compound, functional, remark, result
R-3m CdCN2(01-12)/P2_1/c La2Si2O7(001) interface, r2SCAN+rVV10, -, work of separation 0.771 J/m²; shortest distance across the interface 2.20 Å; dipole potential step across the interface -0.436 eV
Fm-3m Au(110)/F-43m GaAs(110) interface, r2SCAN+rVV10, this method failed a lab check: work of separation, work of separation 1.32 J/m²
P63/mmc Zr2InN(0001) on P63/mmc TlInS2(0001), r2SCAN+rVV10, this method failed a lab check: work of separation, work of separation 0.888 J/m²
CuAu(101) on rutile-structured TiO2(101), r2SCAN+rVV10, this method failed a lab check: a work of adhesion's change between two substrates, work of separation 0.87 J/m²; work of adhesion (limited to the metal's work of cohesion) 0.87 J/m²; wetting angle 112 degrees
F-43m ZnSe(110)/Pca2_1 Bi2MoO6(100) interface, r2SCAN+rVV10, -, work of separation 0.689 J/m²; shortest distance across the interface 1.99 Å; dipole potential step across the interface 0.763 eV
P-1 CaGe2O5(010)/P2_1 Te2O5(001) interface, r2SCAN+rVV10, -, work of separation 1.00 J/m²; shortest distance across the interface 1.99 Å; dipole potential step across the interface -0.34 eV
Pna2_1 BiInO3(110)/P4/nmm CaHBr(001) interface, r2SCAN+rVV10, -, work of separation 0.199 J/m²; shortest distance across the interface 3.26 Å; dipole potential step across the interface -0.0963 eV
Pnma ThSe2(100)/Pnma Ca3SiO(100) interface, r2SCAN+rVV10, -, work of separation 0.93 J/m²; shortest distance across the interface 2.87 Å